First-principles data

r²SCAN+rVV10 with HSE06 band edges run on hafnium disulfide in R-3m, No. 166, substitutional nitrogen on the sulfur site finished: (0/1-) acceptor level above the valence band = 0.03 eV
r²SCAN with HSE06 band edges run on BaAl4O7 in Pnma, interstitial O (remark: further charges may be stable) finished: (1+/0) donor level above the valence band = 1.20 eV, (1+/0) donor level below the conduction band = 4.83 eV, (0/1-) acceptor level above the valence band = 2.60 eV, (0/1-) acceptor level below the conduction band = 3.43 eV, (1-/2-) double acceptor level above the valence band = 2.73 eV, (1-/2-) double acceptor level below the conduction band = 3.30 eV
DD-RSH-CAM run on gurimite (barium orthovanadate), substitutional chlorine on the oxygen site, direct coordinates 0 0 0.33, Wyckoff symbol 6c finished: (1+/0) donor level above the valence band = 3.37 eV, (1+/0) donor level below the conduction band = 3.86 eV
r²SCAN+rVV10 with HSE06 band edges run on ScSbSe3 in R3m, interstitial Se (remark: further charges may be stable) finished: (0/2-) transition level above the valence band = 0.37 eV, (0/2-) transition level below the conduction band = 0.87 eV